First-principles data

compound; space group; theory; result
Co2Ni5; C2/c, No. 15; DFT (r2SCAN); "resistivity times mean free path along worst axis 9.29 ×10⁻¹⁶ Ω m²; spin polarisation of current 80 %"
Ca2Pt4GeSb3; P-4m2, No. 115; DFT (r2SCAN); resistivity times mean free path along worst axis 20.7 ×10⁻¹⁶ Ω m²
CaSc3Pt4; P4/mmm, No. 123; DFT (r2SCAN); resistivity times mean free path along worst axis 13.9 ×10⁻¹⁶ Ω m²
ScHfPSe; R3m; DFT (r2SCAN); resistivity times mean free path along worst axis 109 ×10⁻¹⁶ Ω m²
Ti5Co6Ga; Immm, No. 71; DFT (r2SCAN); "resistivity times mean free path along worst axis 28.5 ×10⁻¹⁶ Ω m²; spin polarisation of current 85 %"
MoNi2Ir; Pnma, No. 62; DFT (r2SCAN); resistivity times mean free path along worst axis 22.0 ×10⁻¹⁶ Ω m²
Sr2Pd3Sb2; C2/m, No. 12; DFT (r2SCAN); resistivity times mean free path along worst axis 72.9 ×10⁻¹⁶ Ω m²
Sr2MgPt3Sn4; P-4m2; DFT (r2SCAN); resistivity times mean free path along worst axis 22.5 ×10⁻¹⁶ Ω m²